rhombohedral RbBiSeS (R3m) was studied in r²SCAN + SOC, where its spin splitting ΔEVB equals 73 meV, its conduction band spin-splitting energy equals 0.00 meV and its spin-splitting coefficient α for conduction electrons equals 0.11 eV Å. Within r²SCAN + SOC, orthorhombic HfNI (Pmmn) is found to have a spin splitting ΔEVB of 0.00 meV, a VB spin-splitting coefficient α of 0.00 eV Å, a conduction band spin-splitting energy of 0.00 meV and a spin-splitting coefficient α for conduction electrons of 0.00 eV Å. α-PtI4 was studied in r²SCAN + SOC, where its spin splitting ΔEVB equals 0.00 meV, its VB spin-splitting coefficient α equals 0.00 eV Å, its conduction band spin-splitting energy equals 0.00 meV and its spin-splitting coefficient α for conduction electrons equals 0.00 eV Å. Within r²SCAN + SOC, monoclinic Rb2(HF)(BF4)F (Cm) is found to have a spin splitting ΔEVB of 9 meV, a VB spin-splitting coefficient α of 0.07 eV Å and a conduction band spin-splitting energy of 0.00 meV. hexagonal KCd(CO3)F (P-6c2) was studied in r²SCAN + SOC, where its spin splitting ΔEVB equals 0.00 meV and its conduction band spin-splitting energy equals 0.00 meV. Within r²SCAN + SOC, rock-salt ZnO (Fm-3m) is found to have a spin splitting ΔEVB of 0.00 meV, a VB spin-splitting coefficient α of 0.00 eV Å, a conduction band spin-splitting energy of 0.00 meV and a spin-splitting coefficient α for conduction electrons of 0.00 eV Å. rhombohedral RbSb(AsO4)2 (R-3) was studied in r²SCAN + SOC, where its spin splitting ΔEVB equals 0.00 meV, its VB spin-splitting coefficient α equals 0.00 eV Å, its conduction band spin-splitting energy equals 0.00 meV and its spin-splitting coefficient α for conduction electrons equals 0.00 eV Å. monoclinic Sr2PH (P21/c) was studied in r²SCAN + SOC, where its spin splitting ΔEVB equals 0.00 meV, its VB spin-splitting coefficient α equals 0.00 eV Å, its conduction band spin-splitting energy equals 0.00 meV and its spin-splitting coefficient α for conduction electrons equals 0.00 eV Å. triclinic C10H8BrNO2 (P-1) was studied in r²SCAN + SOC, where its spin splitting ΔEVB equals 0.00 meV, its VB spin-splitting coefficient α equals 0.00 eV Å, its conduction band spin-splitting energy equals 0.00 meV and its spin-splitting coefficient α for conduction electrons equals 0.00 eV Å. hexagonal Y2AgAuS4 (P-6m2) was studied in r²SCAN + SOC, where its spin splitting ΔEVB equals 0.00 meV, its conduction band spin-splitting energy equals 0.00 meV and its spin-splitting coefficient α for conduction electrons equals 0.07 eV Å. monoclinic Sr2YTaO6 (C2/m) was studied in r²SCAN + SOC, where its spin splitting ΔEVB equals 0.00 meV, its VB spin-splitting coefficient α equals 0.00 eV Å, its conduction band spin-splitting energy equals 0.00 meV and its spin-splitting coefficient α for conduction electrons equals 0.00 eV Å. Within r²SCAN + SOC, CuGa5Se8 (P-42m) is found to have a spin splitting ΔEVB of 0.00 meV, a conduction band spin-splitting energy of 0.00 meV and a spin-splitting coefficient α for conduction electrons of 0.10 eV Å. monoclinic C6H10N8S2 (C2/c) was studied in r²SCAN + SOC, where its spin splitting ΔEVB equals 0.00 meV, its VB spin-splitting coefficient α equals 0.00 eV Å, its conduction band spin-splitting energy equals 0.00 meV and its spin-splitting coefficient α for conduction electrons equals 0.00 eV Å. Within r²SCAN + SOC, RbLi2InBr6 (R-3) is found to have a spin splitting ΔEVB of 0.00 meV, a VB spin-splitting coefficient α of 0.00 eV Å, a conduction band spin-splitting energy of 0.00 meV and a spin-splitting coefficient α for conduction electrons of 0.00 eV Å. monoclinic KLi2PaBr8 (C2/m) was studied in r²SCAN + SOC, where its spin splitting ΔEVB equals 0.00 meV, its VB spin-splitting coefficient α equals 0.00 eV Å, its conduction band spin-splitting energy equals 0.00 meV and its spin-splitting coefficient α for conduction electrons equals 0.00 eV Å. tetragonal K2CdBr2F2 (I4/mmm) was studied in r²SCAN + SOC, where its spin splitting ΔEVB equals 0.00 meV, its VB spin-splitting coefficient α equals 0.00 eV Å, its conduction band spin-splitting energy equals 0.00 meV and its spin-splitting coefficient α for conduction electrons equals 0.00 eV Å.